HfTiMoAl (F-43m) by r2SCAN -> reflectivity (450 nm) 53 %, reflectivity (550 nm) 49 %, reflectivity (633 nm) 51 %, reflectivity (650 nm) 52 %
chalcopyrite CuBS2(101)/cubic SrO(100) by r2SCAN+rVV10 with HSE06 band edges -> Ev(CuBS2) - Ev(SrO) 1.17 eV, Ec(CuBS2) - Ec(SrO) -0.865 eV
MnPd12Au3 (P4/mmm) by r2SCAN -> Mn local moment 4.19 μ_B
ThCr2Si2-type LaCo2P2 (I4/mmm) by r2SCAN -> ⟨V_Bader⟩(La) 20.9 Å3, ⟨V_Bader⟩(Co) 11.4 Å3, ⟨V_Bader⟩(P) 18.1 Å3
Cs2Bi2Ga2O7 (P-3m1) by HSE06 -> theoretical band gap 4.64 eV
interface between ZrCr2 and 6H-SiC(000-1) by r2SCAN with HSE06 band edges (remark: this method failed its lab check) -> ΦBn 1.57 eV, ΦBp 1.34 eV
KGaS2 (I4/mcm) by PET-MAD-S 1.6 (machine-learned potential) -> incompressibility 32 GPa
CoNi3Cu4 (P4mm), Li dopant on a Cu site (site 2 of 3), 1 in 16 by r2SCAN+rVV10 (remark: doubtful: it includes the strain energy of another functional's geometry) -> substitutional energy 0.09 eV